{"compound": "tetragonal Ba₇Bi₃S₂ (barium bismuth sulfide)", "space_group": "I4/mmm", "method": "SevenNet-l3i5 (machine-learned potential)", "cell volume per atom [Å³ per atom]": 44.5}
{"compound": "K2PtCl4", "space_group": "P4/mmm", "method": "TPSS", "calculated Eg (direct) [eV]": 2.084}
{"compound": "Sc4Sb3P", "space_group": "Cmmm", "method": "r2SCAN", "cell volume per atom [Å³ per atom]": 23.7}
{"compound": "rhombohedral sodium hexafluorotantalate", "space_group": "R3̄m", "method": "r2SCAN", "remark": "doubtful", "hole effective mass mh* harmonically averaged over directions [m_0]": 5.098}
{"compound": "cubic CaCu₃Rh₄O₁₂ (calcium copper rhodium oxide)", "space_group": "Im3̄", "method": "r2SCAN", "remark": "In frozen waves, with the same functional and other k-points, the mode nearest to the one at 103i cm⁻¹ lies at 87i, so that frequency is doubtful", "modulus of volume elasticity [GPa]": 230}
{"compound": "tetragonal GeNi₂SiY", "space_group": "P4/nmm", "system": "1/1 SL", "method": "r²SCAN-L", "density of states within about 0.4 eV of the Fermi energy [states/eV per atom]": 0.527}
{"compound": "monoclinic CSe₅Y₆", "space_group": "C2/m", "method": "r2SCAN", "average Bader volume of Y [Å^3]": 15.8, "average Bader volume of C [Å^3]": 22.6, "average Bader volume of Se [Å^3]": 31.4}
{"compound": "CaScTe2", "space_group": "R-3m", "method": "r²SCAN+rVV10", "maximum ρλ over the transport axes [×10⁻¹⁶ Ω m²]": 30.6}